Computed values

[r2SCAN meta-GGA] Hf1 N4 Ti2 Zr1 [P2/m]: plasma energy ħω_p = 6.80 eV, rms band velocity at the Fermi level = 6.97 ×10⁵ m/s, ρλ = 7.71 ×10⁻¹⁶ Ω m², lowest plasma frequency ω_p = 6.55 eV, ω_p,max = 7.01 eV, ρλ along the most favorable axis = 7.41 ×10⁻¹⁶ Ω m²
[r2SCAN meta-GGA] La6Ir3Se [P21/m]: plasma energy ħω_p = 1.72 eV, rms band velocity at the Fermi level = 2.37 ×10⁵ m/s, ρλ = 42.2 ×10⁻¹⁶ Ω m², lowest plasma frequency ω_p = 1.45 eV, ω_p,max = 2.01 eV, ρλ along the most favorable axis = 33.2 ×10⁻¹⁶ Ω m²
[r2SCAN meta-GGA] Bi2 Ca1 Pd4 [P4₂/mnm]: plasma energy ħω_p = 3.31 eV, rms band velocity at the Fermi level = 4.98 ×10⁵ m/s, ρλ = 23.9 ×10⁻¹⁶ Ω m², lowest plasma frequency ω_p = 2.67 eV, ω_p,max = 4.32 eV, ρλ along the most favorable axis = 15.2 ×10⁻¹⁶ Ω m²
[r2SCAN meta-GGA] In2 Sc2 Zn1 [Amm2]: plasma energy ħω_p = 4.09 eV, rms band velocity at the Fermi level = 5.08 ×10⁵ m/s, ρλ = 16.1 ×10⁻¹⁶ Ω m², lowest plasma frequency ω_p = 3.34 eV, ω_p,max = 5.19 eV, ρλ along the most favorable axis = 11.7 ×10⁻¹⁶ Ω m²
[r2SCAN meta-GGA] La2 Pd6 Si1 [Immm]: plasma energy ħω_p = 2.65 eV, rms band velocity at the Fermi level = 4.55 ×10⁵ m/s, ρλ = 36.5 ×10⁻¹⁶ Ω m², lowest plasma frequency ω_p = 2.43 eV, ω_p,max = 2.89 eV, ρλ along the most favorable axis = 27.0 ×10⁻¹⁶ Ω m²
[r2SCAN meta-GGA] B4 Ca1 Ir4 [P4₂/nmc]: plasma energy ħω_p = 3.88 eV, rms band velocity at the Fermi level = 4.44 ×10⁵ m/s, ρλ = 15.6 ×10⁻¹⁶ Ω m², lowest plasma frequency ω_p = 3.07 eV, ω_p,max = 4.22 eV, ρλ along the most favorable axis = 13.7 ×10⁻¹⁶ Ω m²
[r2SCAN meta-GGA] S1 Sb2 W1 [C2/m]: plasma energy ħω_p = 3.50 eV, rms band velocity at the Fermi level = 8.64 ×10⁵ m/s, ρλ = 37.0 ×10⁻¹⁶ Ω m², lowest plasma frequency ω_p = 0.79 eV, ω_p,max = 5.75 eV, ρλ along the most favorable axis = 14.4 ×10⁻¹⁶ Ω m²
[r2SCAN meta-GGA] B4 Hf2 Mn5 [Fmmm]: plasma energy ħω_p = 2.46 eV, rms band velocity at the Fermi level = 2.30 ×10⁵ m/s, ρλ = 21.1 ×10⁻¹⁶ Ω m², lowest plasma frequency ω_p = 1.80 eV, ω_p,max = 3.20 eV, ρλ along the most favorable axis = 14.1 ×10⁻¹⁶ Ω m²
[r2SCAN meta-GGA] Ba1 Sr2 Zn2 [C2/m]: plasma energy ħω_p = 2.86 eV, rms band velocity at the Fermi level = 3.61 ×10⁵ m/s, ρλ = 24.5 ×10⁻¹⁶ Ω m², lowest plasma frequency ω_p = 2.08 eV, ω_p,max = 3.54 eV, ρλ along the most favorable axis = 18.3 ×10⁻¹⁶ Ω m²
[r2SCAN+rVV10] Ba4BiI3 [P2/c]: plasma energy ħω_p = 3.03 eV, rms band velocity at the Fermi level = 5.68 ×10⁵ m/s, ρλ = 31.7 ×10⁻¹⁶ Ω m², lowest plasma frequency ω_p = 2.67 eV, ω_p,max = 3.28 eV, ρλ along the most favorable axis = 27.8 ×10⁻¹⁶ Ω m²
[r2SCAN+rVV10] Ca1 La5 S6 [C2/m]: plasma energy ħω_p = 3.98 eV, rms band velocity at the Fermi level = 5.82 ×10⁵ m/s, ρλ = 18.9 ×10⁻¹⁶ Ω m², lowest plasma frequency ω_p = 3.79 eV, ω_p,max = 4.22 eV, ρλ along the most favorable axis = 17.1 ×10⁻¹⁶ Ω m²
[r2SCAN meta-GGA] Fe5 V3 [Im3̄m]: plasma energy ħω_p = 3.92 eV, rms band velocity at the Fermi level = 3.36 ×10⁵ m/s, ρλ = 11.2 ×10⁻¹⁶ Ω m², spin polarization of the current = 50 %
[r2SCAN+rVV10] Cu2 Sb1 Se3 [C2/m]: plasma energy ħω_p = 2.06 eV, rms band velocity at the Fermi level = 2.59 ×10⁵ m/s, ρλ = 32.7 ×10⁻¹⁶ Ω m², lowest plasma frequency ω_p = 1.46 eV, ω_p,max = 2.84 eV, ρλ along the most favorable axis = 18.3 ×10⁻¹⁶ Ω m²
[r2SCAN meta-GGA] Co4 Ga11 Mg1 [P2/m]: plasma energy ħω_p = 2.23 eV, rms band velocity at the Fermi level = 3.13 ×10⁵ m/s, ρλ = 32.8 ×10⁻¹⁶ Ω m², lowest plasma frequency ω_p = 1.41 eV, ω_p,max = 3.16 eV, ρλ along the most favorable axis = 17.2 ×10⁻¹⁶ Ω m²
[r2SCAN meta-GGA] Co1 La8 Pd2 Rh1 [P2/m]: plasma energy ħω_p = 2.31 eV, rms band velocity at the Fermi level = 2.84 ×10⁵ m/s, ρλ = 28.0 ×10⁻¹⁶ Ω m², lowest plasma frequency ω_p = 2.08 eV, ω_p,max = 2.70 eV, ρλ along the most favorable axis = 20.9 ×10⁻¹⁶ Ω m²
[r2SCAN meta-GGA] Co3Ni3Si2 [R3m]: plasma energy ħω_p = 6.06 eV, rms band velocity at the Fermi level = 4.22 ×10⁵ m/s, ρλ = 8.01 ×10⁻¹⁶ Ω m², lowest plasma frequency ω_p = 5.71 eV, ω_p,max = 6.23 eV, ρλ along the most favorable axis = 7.34 ×10⁻¹⁶ Ω m²